Calculated properties

NiAs-type MgSe (P63/mmc) | DFT-LDA | S(298.15 K) 63.20 J/(mol K); vs observed: MgSe (phase not stated): standard entropy 62.8 J/(mol K) (298 K)
SrCa2S3 (P-3m1, No. 164) | r2SCAN meta-GGA | S(298.15 K) 178.80 J/(mol K)
CsLiSe (P4/nmm) | PET-OMAD-S (machine-learned potential) | S(298.15 K) 120.39 J/(mol K)
CuSiAsS (R3m, No. 160) | PET-OMAD-S (machine-learned potential) | S(298.15 K) 113.40 J/(mol K)
AlNbO4 (aluminum orthoniobate) (I41md, No. 109) | r2SCAN meta-GGA | S(298.15 K) 91.02 J/(mol K)
Ir (iridium) (R-3m, No. 166) | r2SCAN meta-GGA | S(298.15 K) 36.71 J/(mol K); vs observed: Ir (fcc, Fm-3m): standard entropy 35.48 J/(mol K) (298.15 K)
TiNbCN (P4/mmm, No. 123) | PET-OMAD-S (machine-learned potential) | S(298.15 K) 70.40 J/(mol K)
CaMg2P2 (P-3m1, No. 164) | PET-OMAD-S (machine-learned potential) | S(298.15 K) 129.20 J/(mol K)
InScO3 (R3c, No. 161) | r2SCAN meta-GGA | S(298.15 K) 93.40 J/(mol K)
2H-CuGaO2 (P63/mmc) | DFT (PBEsol) | S(298.15 K) 84.60 J/(mol K); vs observed: CuGaO2 (R-3m): standard entropy 83.3 J/(mol K) (298 K)
Ga2Te5 (digallium pentatelluride) (I4/m, No. 87) | DFT (PBEsol) | S(298.15 K) 310.73 J/(mol K)
BaMg2Sb2 (I4/mmm, No. 139) | r2SCAN meta-GGA | S(298.15 K) 203.55 J/(mol K)
Sr2CaSe3 (P-3m1, No. 164) | r2SCAN meta-GGA | S(298.15 K) 231.90 J/(mol K)
PbFCl-type lanthanum fluoroselenide (LaSeF) | DFT (PBEsol) | S(298.15 K) 101.34 J/(mol K)
CuInTe2 (copper indium ditelluride) (R3m, No. 160) | DFT (PBEsol) | S(298.15 K) 176.20 J/(mol K); vs observed: CuInTe2 (I-42d): standard entropy 180.8 J/(mol K) (298 K, integrated from measured Cp, low-temperature calorimetry)
Zr2CN (R-3m, No. 166) | DFT (PBEsol) | S(298.15 K) 70.32 J/(mol K)
HfGeS (P4/nmm) | PET-OMAD-S (machine-learned potential) | S(298.15 K) 90.75 J/(mol K)
TlAlPAs (R3m, No. 160) | PET-OMAD-S (machine-learned potential) | S(298.15 K) 132.32 J/(mol K)
ScS (scandium monosulphide) (P63/mmc, No. 194) | r2SCAN meta-GGA | S(298.15 K) 50.08 J/(mol K)
alpha-quartz silicon(IV) oxide (SiO2) (P3221, No. 154), pressure: 1.5 GPa | PET-OMAD-S (machine-learned potential) | S(298.15 K) 43.77 J/(mol K); vs observed: SiO2 (alpha, P3121) at ambient pressure: standard entropy 41.84 J/(mol K) (298 K)
CaAl2S4 (I422) | PET-OMAD-S (machine-learned potential) | S(298.15 K) 188.86 J/(mol K)
hcp Ba (P63/mmc), started as hcp | PET-OMAD-S (machine-learned potential) | S(298.15 K) 63.93 J/(mol K); vs observed: Ba (Im-3m): standard entropy 63.2 J/(mol K) (298 K)
CaZrN2 (R-3m) | PET-OMAD-S (machine-learned potential) | S(298.15 K) 73.40 J/(mol K)
Ca2PCl (R-3m, No. 166) | PET-OMAD-S (machine-learned potential) | S(298.15 K) 130.56 J/(mol K)